1. rhombohedral In4HgP4Te (#160): MACE-MPA-0 (machine-learned potential) V/N 28.4 A^3/atom